Simulation summary

Crystal & Space group & System & Method & Result \\
\hline
TiSiRu2 & P4/mmm & - & PET-OMAD-S (machine-learned potential) & directionally averaged linear coefficient of thermal expansion (CTE) at room temperature 7.355 ppm/K; Grüneisen coefficient at a temperature of 300 K 1.901; C$_p$(300 K) 89.76 J/(mol K); S_298.15 95.48 J/(mol K) \\
tetragonal InPS$_4$ & I-4 & - & r²SCAN+rVV10, harmonic, at constant volume & C$_v$ (r2SCAN, harmonic, T = 298 K) 127.8 J/(mol K) \\
B2 TiRu & Pm-3m & - & PBEsol & directionally averaged linear coefficient of thermal expansion (CTE) at room temperature 6.390 ppm/K; Grüneisen coefficient at a temperature of 300 K 1.671; C$_p$(300 K) 46.16 J/(mol K); S_298.15 52.26 J/(mol K) \\
tetragonal SrBePF & P4/nmm & temperature: 300 & PET-OMat, anharmonic (SCPH), at 300 K, on a structure that the potential relaxed and DFT didn't & volume at room temperature from SCPH with a machine-learned potential 16.90 Å^3/atom; lattice vibrational entropy at room temperature (SCPH, ML force field) 98.0 J/(mol K) \\